Computed values

crystal; space group; functional; result
W2V3C5; P-6m2; DFT (PBEsol); unit cell volume (10 atoms) 95.72 Å³
Zr3B4C; R-3m; r2SCAN meta-GGA; "unit cell volume (hexagonal axes) 264.0 Å³; number of atoms in the cell 24"
rutile HfO2; -; r2SCAN meta-GGA; "unit cell volume 74.38 Å³; number of formula units Z 2"
AgTaS2; P63/mmc; r2SCAN meta-GGA; unit cell volume (8 atoms) 151.2 Å³
α-Sn; Fd-3m; r2SCAN meta-GGA; "unit cell volume (8 atoms) 283.8 Å³; volume per atom 35.47 Å³"
Mg5Rh4Pt; P4/mmm; DFT (PBEsol); unit cell volume (Z = 1) 147.5 Å³
TaCo47Ga16; Fmm2; r2SCAN meta-GGA; "unit cell volume 2972 Å³; number of formula units Z 4"
dhcp Al; P63/mmc; r2SCAN meta-GGA; "unit cell volume 63.70 Å³; number of atoms in the cell 4"
C10H8As3O6Nb; C2; r2SCAN+D3(BJ)-ATM; "unit cell volume 767.8 Å³; number of formula units Z 2"
Ti5Co6Ni; Immm; r2SCAN meta-GGA; "unit cell volume 294.9 Å³; number of formula units Z 2"
ScAlSe3; R3m; rev-vdW-DF2; unit cell volume (hexagonal axes, 15 atoms) 364.9 Å³
Ge2Si3; P63/mmc; PET-OMat-S (machine-learned potential); unit cell volume (10 atoms) 190.2 Å³
FePtF6; R-3; DFT (PBEsol); "unit cell volume (hexagonal axes) 308.8 Å³; number of atoms in the cell 24"
NiAlAs; F-43m; r2SCAN meta-GGA; "unit cell volume 177.1 Å³; number of formula units Z 4"
YTiSb; I4/mmm; r2SCAN meta-GGA; unit cell volume (12 atoms) 286.3 Å³
InGa3Al2As2Sb4; P1; DFT (PBEsol); "unit cell volume 331.3 Å³; number of atoms in the cell 12; volume per atom 27.61 Å³"